BEEF-vdW gives CsLiMgO2 (C2/m) a cell volume V of 324.0 Å³ and a number of atoms in the cell of 20.

r2SCAN predicts that Au3SnBi3 (R-3) has a cell volume V (hexagonal axes) of 1122 Å³ and a number of atoms in the cell of 42.

r2SCAN+rVV10 gives Si2Bi2Se (P3) a cell volume V of 2206 Å³ and a number of atoms in the cell of 80.

r2SCAN predicts that IrNiCu2 (P4mm) has a cell volume V (4 atoms) of 48.08 Å³.

PBEsol gives ThTlInF6 (P-6) a cell volume V of 153.3 Å³ and a number of atoms in the cell of 9.

PBEsol predicts that Ru2CoNi2Al3 (R3m) has a cell volume V (hexagonal axes) of 292.4 Å³ and a number of formula units Z of 3.

HSE06 predicts that indium pyrosilicate (P2_1/c) has a cell volume V (Z = 2) of 261.4 Å³.

optB88-vdW predicts that TiNb3SSe7 (P3m1) has a cell volume V (Z = 1) of 268.6 Å³.

r2SCAN gives ScHfSi2 (Amm2) a cell volume V (Z = 2) of 139.0 Å³.

MACE-MPA-0 (machine-learned potential) predicts that Mo3Co3Al2 (R32) has a cell volume V (hexagonal axes, 24 atoms) of 318.1 Å³.

MACE-MPA-0 (machine-learned potential) gives chalcopyrite CuAlS2 (I-42d) a cell volume V (Z = 4) of 301.2 Å³ and a volume per atom of 18.82 Å³.

r2SCAN+rVV10 gives CsSr2Cl5 (I-4m2) a cell volume V of 582.7 Å³ and a number of formula units Z of 2.

MACE-MPA-0 (machine-learned potential) predicts that Pd2Au3In2 (C2/m) has a cell volume V (Z = 2) of 254.6 Å³.

r2SCAN+rVV10 gives In3TaTe4 (Pnma) a cell volume V (32 atoms) of 1145 Å³.

r2SCAN+D4 predicts that Ga3AsO6 (P-3) has a cell volume V (20 atoms) of 226.8 Å³.

r2SCAN gives YGa2Ge2 (I4/mmm) a cell volume V (10 atoms) of 202.9 Å³.

r2SCAN+rVV10 predicts that Sr2MgAs2 (Ibam) has a cell volume V (Z = 4) of 563.4 Å³.

PET-OMAD-S (machine-learned potential) predicts that HfCo6Ge6 (P6/mmm) has a cell volume V (13 atoms) of 164.9 Å³.

r2SCAN+U+rVV10 predicts that NiAl(OH)6 (P1) has a cell volume V of 92.54 Å³, a number of atoms in the cell of 14 and a volume per atom of 6.610 Å³.

PET-OMat-S (machine-learned potential) gives Ca2TiCoO6 (P4/mmm) a cell volume V of 110.6 Å³, a number of formula units Z of 1 and a volume per atom of 11.06 Å³.

HSE06+D3(BJ) predicts that InSbTe3 (Cmc21) has a cell volume V of 604.4 Å³, a number of formula units Z of 4 and a volume per atom of 30.22 Å³.

rVV10 predicts that Hf4Pd4BiSb3 (Fmm2) has a cell volume V of 1130 Å³, a number of formula units Z of 4 and a volume per atom of 23.55 Å³.

AM05 gives Au5Sn (C2) a cell volume V (12 atoms) of 213.3 Å³.

r2SCAN predicts that Ca2RhGa3 (R-3m) has a cell volume V (hexagonal axes) of 340.2 Å³, a number of formula units Z of 3 and a volume per atom of 18.90 Å³.